DFT results

| Compound | Symmetry | Functional | Remark | Result |
|---|---|---|---|---|
| triclinic SeICl | P1 | optPBE-vdW | - | unit cell volume (6 atoms) 222.9 Å³ |
| delafossite AgScO2 | R-3m | r2SCAN+rVV10 | - | volume of the unit cell (hexagonal axes, Z = 3) 163.7 Å³ |
| trigonal HgZnSeTe | P3m1 | Stillinger-Weber (force field) | - | unit cell volume 112.9 Å³; number of formula units Z 1; volume per atom 28.22 Å³ |
| Tm2ZnS4 | Pnma | B3LYP | - | volume of the unit cell (Z = 4) 672.6 Å³ |
| hexagonal U2Hf | P6/mmm | MS1 | - | cell volume V (3 atoms) 57.68 Å³; volume per atom 19.23 Å³ |
| orthorhombic Nb2Pd3Pt3 | Pmmm | PBEsol | - | cell volume 121.3 Å³; number of formula units Z 1 |
| hexagonal VAu3 | P63/mmc | PBEsol | not the ground state | unit-cell volume 131.2 Å³; number of atoms in the cell 8; volume per atom 16.40 Å³ |
| tetragonal Hf3Ni4Sb2As2 | I-42m | r2SCAN | - | cell volume (22 atoms) 406.6 Å³ |
| Li3TbDy2S6 | C2/m | r2SCAN | - | cell volume (24 atoms) 490.3 Å³; volume per atom 20.43 Å³ |
| rhombohedral Ti3MoSe6 | R-3 | SevenNet-l3i5 (machine-learned potential) | - | cell volume (hexagonal axes) 613.1 Å³; number of atoms in the cell 30 |
| tetragonal Zn2STe | P-4m2 | PET-OMAD-S+D3(BJ) (machine-learned potential) | - | cell volume V 90.40 Å³; number of formula units Z 1 |
| monoclinic Sr4Ni3AuIn4 | Pm | r2SCAN | - | unit-cell volume (12 atoms) 289.4 Å³; volume per atom 24.11 Å³ |